Computed values

| Formula | Space group | Functional | Remark | Result |
|---|---|---|---|---|
| BaSrSi$_{2}$ | Amm2, orthorhombic | r2SCAN meta-GGA | - | second-order elastic constant C$_{11}$ 87.0 GPa; second-order elastic constant C$_{12}$ 21.7 GPa; second-order elastic constant C$_{13}$ 17.5 GPa; second-order elastic constant C$_{22}$ 81.6 GPa; second-order elastic constant C$_{23}$ 29.2 GPa; second-order elastic constant C$_{33}$ 58.0 GPa |
| Mg$_{5}$WRh$_{6}$ | Immm, orthorhombic | r2SCAN meta-GGA | - | second-order elastic constant C$_{44}$ 88.9 GPa; second-order elastic constant C$_{55}$ 64.8 GPa; second-order elastic constant C$_{66}$ 83.8 GPa |
| Sc2CrF8 | C2/m | r2SCAN+U | elastically unstable | second-order elastic constant C$_{11}$ 195 GPa; second-order elastic constant C$_{12}$ 59.4 GPa; second-order elastic constant C$_{13}$ 83.5 GPa; second-order elastic constant C$_{22}$ 188 GPa; second-order elastic constant C$_{23}$ 38.1 GPa; second-order elastic constant C$_{33}$ 97.1 GPa |
| LaVNiP$_{2}$ | I$\bar{4}$m2, tetragonal | r2SCAN meta-GGA | - | second-order elastic constant C$_{11}$ 209 GPa; second-order elastic constant C$_{12}$ 59.8 GPa; second-order elastic constant C$_{13}$ 79.0 GPa; second-order elastic constant C$_{33}$ 128 GPa; second-order elastic constant C$_{44}$ 46.2 GPa; second-order elastic constant C$_{66}$ 78.9 GPa |
| Nb2VSi6 | C222 | r2SCAN meta-GGA | - | second-order elastic constant C$_{44}$ 139 GPa; second-order elastic constant C$_{55}$ 146 GPa; second-order elastic constant C$_{66}$ 158 GPa |
| La$_{5}$InS$_{8}$ | I$\bar{4}$, tetragonal | r2SCAN meta-GGA | - | second-order elastic constant C$_{16}$ 8.2 GPa |
| Ni$_{3}$Sb$_{2}$S$_{2}$ | I2$_{1}$3, cubic | r2SCAN meta-GGA | - | second-order elastic constant C$_{11}$ 121 GPa; second-order elastic constant C$_{12}$ 61.4 GPa; second-order elastic constant C$_{44}$ 23.9 GPa |
| In$_{2}$O(PO$_{4}$) | P$\bar{1}$, triclinic | r2SCAN meta-GGA | - | second-order elastic constant C$_{11}$ 172 GPa; second-order elastic constant C$_{12}$ 65.0 GPa; second-order elastic constant C$_{13}$ 62.6 GPa; second-order elastic constant C$_{22}$ 235 GPa; second-order elastic constant C$_{23}$ 53.9 GPa; second-order elastic constant C$_{33}$ 152 GPa |
| CsGdS2 | R-3m | r2SCAN+rVV10 | - | second-order elastic constant C$_{11}$ 84.9 GPa; second-order elastic constant C$_{12}$ 23.9 GPa; second-order elastic constant C$_{13}$ 26.7 GPa; second-order elastic constant C$_{33}$ 90.3 GPa; second-order elastic constant C$_{44}$ 27.0 GPa; second-order elastic constant C$_{14}$ 10.4 GPa |
| MnScF$_{7}$ | P2$_{1}$, monoclinic | r2SCAN+U and HSE06 | - | second-order elastic constant C$_{46}$ 5.7 GPa |
| Ru2AuAl3 | P4/mmm | r2SCAN meta-GGA | - | second-order elastic constant C$_{11}$ 329 GPa; second-order elastic constant C$_{12}$ 140 GPa; second-order elastic constant C$_{13}$ 113 GPa; second-order elastic constant C$_{33}$ 339 GPa; second-order elastic constant C$_{44}$ 92.0 GPa; second-order elastic constant C$_{66}$ 117 GPa |
| terbium cobalt boride (TbCo₂B₂) | I4/mmm | r2SCAN meta-GGA | - | second-order elastic constant C$_{11}$ 355 GPa; second-order elastic constant C$_{12}$ 107 GPa; second-order elastic constant C$_{13}$ 81.2 GPa; second-order elastic constant C$_{33}$ 213 GPa; second-order elastic constant C$_{44}$ 101 GPa; second-order elastic constant C$_{66}$ 163 GPa |